{"formula": "La2H2TeS", "sg": "P-3m1", "xc": "r2SCAN shifted to the HSE06 gap", "ordinary index n_o at 589 nm (E ⊥ c)": 2.93, "refractive index n_c at 589 nm": 2.97}
{"formula": "RbTiSe2S", "sg": "P-1", "xc": "r2SCAN+rVV10 shifted to the HSE06 gap", "n(589 nm, E nearly ⊥ ac)": 2.57, "refractive index n_c at 589 nm": 3.07, "RI at 589 nm (vibration direction 23° from a)": 4.25}
{"formula": "KRhTe2", "sg": "R-3m", "xc": "r2SCAN shifted to the HSE06 gap with spin–orbit coupling", "ordinary index n_o at 589 nm (E ⊥ c)": 4.45, "refractive index n_c at 589 nm": 2.98}
{"formula": "K2ZrV2O8", "sg": "P-3", "xc": "r2SCAN shifted to the HSE06 gap", "ordinary index n_o at 589 nm (E ⊥ c)": 1.84, "refractive index n_c at 589 nm": 1.88}
{"formula": "CuMn2InSe4", "sg": "I-42m", "xc": "r2SCAN+rVV10 shifted to the HSE06 gap", "ordinary index n_o at 589 nm (E ⊥ c)": 3.09, "refractive index n_c at 589 nm": 3.05}
{"formula": "RbCr5S8", "sg": "C2/m", "xc": "r2SCAN shifted to the HSE06 gap", "RI at 589 nm (vibration direction 17° from a)": 3.28, "refractive index n for 589 nm light polarised at 32° to the c axis": 3.32, "index of refraction along b at a wavelength of 589 nm": 3.42}
{"formula": "Li8P2S", "sg": "Immm", "xc": "r2SCAN shifted to the HSE06 gap", "refractive index n_a at 589 nm": 2.53, "index of refraction along b at a wavelength of 589 nm": 2.61, "refractive index n_c at 589 nm": 2.58}
{"formula": "Sr7Pd4O15", "sg": "Pc", "xc": "r2SCAN shifted to the HSE06 gap", "refractive index at 589 nm nearly parallel to a*": 2.41, "index of refraction along b at a wavelength of 589 nm": 2.47, "refractive index n for 589 nm light polarised at 5° to the c axis": 2.60}
{"formula": "C18H17FO2S", "sg": "P-1", "xc": "r2SCAN+rVV10 shifted to the HSE06 gap", "RI at 589 nm (vibration direction 40° from a)": 1.71, "RI at 589 nm (vibration direction 36° from b)": 1.85, "refractive index n for 589 nm light polarised at 35° to the c axis": 1.95}
{"formula": "LiCa7Ge3H3", "sg": "Pnma", "xc": "r2SCAN shifted to the HSE06 gap", "refractive index n_a at 589 nm": 4.34, "index of refraction along b at a wavelength of 589 nm": 3.81, "refractive index n_c at 589 nm": 4.37}
{"formula": "CaSO4 (calcium sulfate)", "sg": "I41/amd", "xc": "r2SCAN shifted to the HSE06 gap", "ordinary index n_o at 589 nm (E ⊥ c)": 1.63, "refractive index n_c at 589 nm": 1.68, "experimental value": "CaSO4 (P6222): refractive index = 1.505 (at 589 nm, in the basal plane, uniaxial form); CaSO4 (γ, P6222): refractive index = 1.548 (at 589 nm, along c)"}
{"formula": "Ba2La2Mn4O11", "sg": "Cmmm", "xc": "r2SCAN+U shifted to the HSE06 gap", "refractive index n_a at 589 nm": 2.69, "index of refraction along b at a wavelength of 589 nm": 2.47, "refractive index n_c at 589 nm": 2.65}